Simulation summary

- Ho₃NdS₆ [P2₁/m], T = 300 K: r²SCAN phonon frequency below which 50% of the heat is carried 43 cm-1, phonon frequency below which 90% of the heat is carried 101 cm-1
- Sr₂BaGe₃O₉ [P-1], T = 600 K: r²SCAN phonon frequency below which 50% of the heat is carried 39 cm-1, phonon frequency below which 90% of the heat is carried 210 cm-1
- VCr₃AlS₈ [R3m], T = 600 K: r²SCAN phonon frequency below which 50% of the heat is carried 55 cm-1, phonon frequency below which 90% of the heat is carried 110 cm-1
- Mg2FeNbO6 [R3], at 300 K: r2SCAN+U phonon frequency below which 50% of the heat is carried 81 cm-1, phonon frequency below which 90% of the heat is carried 178 cm-1
- WLu₂O₆ [P2/c], T = 600 K: r²SCAN phonon frequency below which 50% of the heat is carried 52 cm-1, phonon frequency below which 90% of the heat is carried 145 cm-1
- RuPtYBa₃O₉ [C2/m], T = 300 K: r²SCAN phonon frequency below which 50% of the heat is carried 51 cm-1, phonon frequency below which 90% of the heat is carried 208 cm-1
- CuAu-ordered InCuS₂ [P-4m2], T = 300 K: r²SCAN phonon frequency below which 50% of the heat is carried 35 cm-1, phonon frequency below which 90% of the heat is carried 88 cm-1
- vacancy-ordered double perovskite TcCs₂Cl₆ [Fm-3m], T = 300 K: r2SCAN+rVV10 phonon frequency below which 50% of the heat is carried 29 cm-1, phonon frequency below which 90% of the heat is carried 63 cm-1
- AlScSr₂O₅ [Cmc2₁], T = 300 K: r²SCAN phonon frequency below which 50% of the heat is carried 73 cm-1, phonon frequency below which 90% of the heat is carried 266 cm-1
- MoCrSe₄ [P-6m2], T = 600 K: r2SCAN+rVV10 phonon frequency below which 50% of the heat is carried 67 cm-1, phonon frequency below which 90% of the heat is carried 121 cm-1
- YO₄N [Pcca], T = 300 K: r2SCAN+rVV10 phonon frequency below which 50% of the heat is carried 95 cm-1, phonon frequency below which 90% of the heat is carried 472 cm-1
- Se2S [P21], at 300 K: r2SCAN+rVV10 phonon frequency below which 50% of the heat is carried 44 cm-1, phonon frequency below which 90% of the heat is carried 99 cm-1